1. monoclinic AgInSSe (No. 9), Ag vacancy: DFT-HSE06 (0/−1) CTL above the VBM 0.05 eV, (0/−1) CTL below the CBM 1.17 eV
2. KBePO4 (Pna21), O vacancy, site 4a at 0.01 0.59 0.01: r2SCAN with HSE06 band edges (remark: further charges may be stable; From another starting structure this defect rearranged the whole cell, so a lower form exists, its energies are upper limits, and its levels may be wrong) (+2/+1) CTL above the VBM 1.74 eV, (+2/+1) CTL below the CBM 5.46 eV, (+1/0) CTL above the VBM 2.83 eV, (+1/0) CTL below the CBM 4.38 eV
3. tetragonal HfMgN2 (No. 141), S dopant on a N site: DFT-HSE06 (+1/0) CTL above the VBM 1.78 eV, (+1/0) CTL below the CBM 0.00 eV
4. orthorhombic BiGaO3 (No. 54), O vacancy, Wyckoff position 4c at (0, 0.36, 0.25): DFT-HSE06 (remark: further charges may be stable; The perfect crystal gains by a distortion that a defect or a carrier set off in another calculation, so it is probably unstable at 0 K, and these numbers are for the undistorted form) (+2/0) CTL above the VBM 2.85 eV, (+2/0) CTL below the CBM 0.26 eV
5. tausonite (O3SrTi), Zr dopant on a Sr site: DD-RSH-CAM (remark: further charges may be stable; The perfect crystal gains by a distortion that a defect or a carrier set off in another calculation, so it is probably unstable at 0 K, and these numbers are for the undistorted form) (+2/+1) CTL above the VBM 3.73 eV
6. rhombohedral BaO24P6Zr4 (No. 148), F dopant on an O site, Wyckoff position 18f (0.07, 0.22, 0.7): DFT-HSE06 (+1/−1) CTL above the VBM 4.28 eV, (+1/−1) CTL below the CBM 2.15 eV
7. monoclinic BCuSSe (No. 9), Mg dopant on a Cu site: DFT-HSE06 (+1/−1) CTL above the VBM 2.01 eV, (+1/−1) CTL below the CBM 0.36 eV
8. orthorhombic CaN2Si (No. 61), N vacancy, Wyckoff position 8c at (0.2, 0.57, 0.41): DFT-HSE06 (remark: further charges may be stable) (+3/+1) CTL above the VBM 1.32 eV, (+3/+1) CTL below the CBM 3.42 eV, (+1/−1) CTL above the VBM 3.50 eV, (+1/−1) CTL below the CBM 1.24 eV